## NaFeCl$_{4}$ (sodium tetrachloroferrate) in P2$_{1}$2$_{1}$2$_{1}$, #19
HSE06 results
calculated lowest direct bandgap: 3.65 eV